Computed values

When Ag$_{2}$LaMg (No. 166) is calculated with GGA-PBEsol, the unit-cell volume (hexagonal axes) is 277.5 Å³ and the number of formula units Z is 3.
When Al$_{6}$NiCuNb$_{4}$ (No. 10) is calculated with GGA-PBEsol, the unit-cell volume (Z = 1) is 177.2 Å³.
When V$_{3}$AlO$_{6}$F$_{2}$ (No. 51) is calculated with r2SCAN+U, the unit-cell volume is 240.7 Å³ and the number of atoms in the cell is 24.
We ran r2SCAN+rVV10 on Ra$_{3}$Na$_{4}$P$_{4}$ (No. 71) and found that its unit-cell volume is 596.2 Å³ and its number of atoms in the cell is 22.
When In$_{2}$CuSnNi$_{2}$ (No. 187) is calculated with GGA-PBEsol, the unit-cell volume is 101.2 Å³, the number of atoms in the cell is 6 and the volume per atom is 16.86 Å³.
When CrLu$_{2}$O$_{6}$ (No. 7) is calculated with r²SCAN, the unit-cell volume (18 atoms) is 221.8 Å³.
We ran r²SCAN on BeTe (P63mc) and found that its unit-cell volume is 181.0 Å³ and its number of atoms in the cell is 8.
When Nb$_{4}$Ta$_{3}$B$_{2}$C$_{6}$ (No. 187) is calculated with r²SCAN, the unit-cell volume (Z = 1) is 161.4 Å³.